{"compound": "Sr2PdCuAs4", "space_group": "Amm2", "method": "r2SCAN", "cell volume V [Å³]": 346.2, "number of atoms in the cell": 16, "volume per atom [Å³]": 21.64}
{"compound": "Be3PAs", "space_group": "Pmm2", "method": "PBE", "cell volume V (5 atoms) [Å³]": 69.68}
{"compound": "Pb3S4Sn", "space_group": "Cmmm", "method": "r2SCAN", "cell volume V (Z = 2) [Å³]": 418.7, "volume per atom [Å³]": 26.17}
{"compound": "half-Heusler MgNiSb", "method": "r2SCAN", "cell volume V (12 atoms) [Å³]": 219.6}
{"compound": "Li4MnTe3", "space_group": "P-3m1", "method": "r²SCAN+rVV10", "cell volume V (Z = 2) [Å³]": 393.0}
{"compound": "AsO4Sc", "space_group": "Cmcm", "method": "r2SCAN", "cell volume V [Å³]": 306.0, "number of atoms in the cell": 24}
{"compound": "Ba4Cu6O13Y2", "space_group": "Fmmm", "method": "r²SCAN+U", "cell volume V [Å³]": 1414, "number of formula units Z": 4}
{"compound": "LaPtIn2", "space_group": "Cmcm", "method": "PBE", "cell volume V (Z = 4) [Å³]": 386.9}
{"compound": "Ti2C", "space_group": "P-3m1", "method": "PBEsol", "cell volume V [Å³]": 38.83, "number of atoms in the cell": 3}
{"compound": "Ge2Sb2Se5", "space_group": "P-3m1", "method": "LDA", "cell volume V (Z = 1) [Å³]": 210.4}
{"compound": "Br2ClCsMn", "space_group": "P4/mmm", "method": "r²SCAN+U+rVV10", "cell volume V (Z = 1) [Å³]": 147.7, "volume per atom [Å³]": 29.54}
{"compound": "GaGeSc", "space_group": "Cmcm", "method": "r2SCAN", "cell volume V (12 atoms) [Å³]": 217.1}